First-principles data

Crystal  Symmetry  System  Functional  Remark  Result
C₁₄H₈Se₂  P2₁/c  -1% biaxial strain in the (100) plane  r²SCAN+D3(BJ)  -  effective mass of electrons 2.16 m_e
CuSrSeF(1 0 0) surface  P4/nmm  CuSrSeF termination above CuSrSeF, from the bulk band edges  HSE06  -  surface ionization potential 4.1 eV
K2PdC2  P-3m1  -  r²SCAN + SOC  -  electrical conductivity per relaxation time σ/τ of the undoped material at 900 K 0.0028 ×10¹⁸ per Ω m s
BaSnTeO6  P-31c  holes  r²SCAN + SOC  The holes are so heavy that they may hop rather than move in bands, which the calculation assumes  S (600 K, doping 1e+18 cm⁻³) 843 μV K⁻¹; S (600 K, doping 1e+19 cm⁻³) 644 μV K⁻¹; S (600 K, doping 1e+20 cm⁻³) 446 μV K⁻¹; S (600 K, doping 1e+21 cm⁻³) 248 μV K⁻¹
GaBa₂GeTe₅  Cmc2₁  -  r²SCAN+rVV10  -  5d-projected local density of states at the Fermi level per eV per barium atom 0.075; 4s-projected local density of states at the Fermi level per eV per gallium atom 0.022; 4p-projected local density of states at the Fermi level per eV per gallium atom 0.055; 4s-projected local density of states at the Fermi level per eV per germanium atom 0.38; 4p-projected local density of states at the Fermi level per eV per germanium atom 0.17; 5s-projected local density of states at the Fermi level per eV per tellurium atom 0.006
PbNiS₂O₈  C2/m  -  r²SCAN+U  -  net magnetic moment μ 0.0 μB per atom
Pt₄CaGe₁₂  Im-3  -  r²SCAN  -  R at λ = 450 nm 51 %; R at λ = 550 nm 45 %; R at λ = 633 nm 45 %; R at λ = 650 nm 48 %
Rb3NaW2O8  P-3m1  -  r²SCAN  without LO-TO splitting  highest optical phonon frequency at Γ 948 cm-1
CuGdRaS₃  Cmcm  -  r²SCAN  -  E above hull 0.0 meV/atom; cohesive energy 4.96 eV per atom; calculated density 6.17 g cm⁻³; formation energy E_f calculated with spin–orbit coupling (SOC) -1.921 eV per atom
AuLaSb  P6₃/mmc  mobile electrons  r²SCAN + SOC  The undoped crystal's own electrons and holes change the coefficient by 10 μV/K or more up to 10²⁰ per cm³ at 300 K, up to 10²⁰ at 600 K and up to 10²⁰ at 900 K, and the second set's often at heavier doping and lower temperature too. Those values, of which some even have their sign reversed, hang on the overlap, and on giving electrons and holes the same relaxation time. r2SCAN can close a real gap  S (300 K, doping 1e+21 cm⁻³) -33 μV K⁻¹
Bi₂Au₂EuCa  P3m1  -  HSE06  -  calculated E_gap 0.0 eV
KNa2POS3  Cm  at 1 GPa  PBEsol  without LO-TO splitting  highest optical phonon frequency at Γ 1000 cm-1